Compound	Symmetry	Method	Imaginary part of the interband dielectric function at 0.5 eV	Imaginary part of the interband dielectric function at 0.75 eV	Imaginary part of the interband dielectric function at 1 eV	Imaginary part of the interband dielectric function at 1.25 eV	Imaginary part of the interband dielectric function at 1.5 eV	Imaginary part of the interband dielectric function at 2 eV
Sn2Ni2La	I4/mmm	DFT-r2SCAN	38	20	12	11	10	11